{"compound": "Pu-Ga-Sn compound PuGaSn", "space_group": "P6/mmm, no. 191", "method": "SevenNet-0 (machine-learned potential)", "volume of the unit cell (Z = 2) [Å³]": 138.6, "volume per atom [Å³]": 23.09}
{"compound": "AlTcI3Cl4", "space_group": "P63mc", "method": "r2SCAN+rVV10", "cell volume V [Å³]": 528.5, "number of atoms in the cell": 18, "volume per atom [Å³]": 29.36}
{"compound": "potassium rhodium germanide K₃RhGe", "space_group": "P2₁/m, no. 11", "method": "r²SCAN", "unit-cell volume [Å³]": 919.4, "number of atoms in the cell": 20}
{"compound": "3R-gallium monoselenide", "method": "PBE+D3(BJ)", "volume of the conventional unit cell (hexagonal axes, 12 atoms) [Å³]": 293.0}